Simulation summary

Q: What does r²SCAN+rVV10 give for LaInGa2O6 (C2/c)?
A: The cell volume is 526.8 Å³ and the number of formula units Z is 4.

Q: What does DFT (r2SCAN) give for YIr4Cd (F-43m)?
A: The unit-cell volume (24 atoms) is 415.7 Å³.

Q: What does DFT (r2SCAN) give for Li18Ta17TcO36 (P3m1)?
A: The cell volume is 684.0 Å³ and the number of formula units Z is 1.

Q: What does r²SCAN+D3 give for PSF3 (Pnma)?
A: The unit-cell volume (Z = 4) is 370.6 Å³ and the volume per atom is 18.53 Å³.

Q: What does MACE-MPA-0 (machine-learned potential) give for Mn2Fe2Co (R-3m)?
A: The conventional cell volume (hexagonal axes) is 167.8 Å³ and the number of formula units Z is 3.

Q: What does r²SCAN+rVV10 give for C12H20OS4 (P-1)?
A: The cell volume V is 703.0 Å³ and the number of formula units Z is 2.

Q: What does r²SCAN+rVV10 give for Na8I3Br4 (C2/m)?
A: The volume of the conventional unit cell is 918.9 Å³ and the number of atoms in the cell is 30.

Q: What does r²SCAN+SOC give for Ba2Rh2Ga (R-3m)?
A: The volume of the unit cell (hexagonal axes) is 495.4 Å³, the number of formula units Z is 3 and the volume per atom is 33.03 Å³.

Task: estimate the mBEEF result for Mg2Sc6N (Fm-3m).
Answer: unit-cell volume (36 atoms) 764.6 Å³ and volume per atom 21.24 Å³

Q: What does DFT (PBEsol) give for Zr2VN3 (P-3m1) (remark: doubtful)?
A: The unit-cell volume is 64.00 Å³, the number of formula units Z is 1 and the volume per atom is 10.67 Å³.

Q: What does DFT (PBE) give for PbSrZr2O6 (Cm)?
A: The cell volume V is 297.1 Å³ and the number of atoms in the cell is 20.

Task: estimate the DFT (r2SCAN) result for Nb3CN2 (Amm2).
Answer: unit-cell volume 140.7 Å³, number of formula units Z 2 and volume per atom 11.72 Å³

Task: estimate the DFT (r2SCAN) result for BaNd2Ir2H12Te (C2/m).
Answer: volume of the unit cell 455.0 Å³ and number of formula units Z 2

Task: estimate the MACE-MPA-0 (machine-learned potential) result for TaNb2W4Mo (R-3m).
Answer: cell volume V (hexagonal axes, Z = 3) 402.3 Å³

Q: What does PET-MAD-S 1.6 (machine-learned potential) give for NaSi (C2/c)?
A: The unit-cell volume is 747.5 Å³ and the number of formula units Z is 16.

Task: estimate the r²SCAN+rVV10 result for Rb3Y2NpSe6 (C2/m).
Answer: unit-cell volume 739.4 Å³, number of formula units Z 2 and volume per atom 30.81 Å³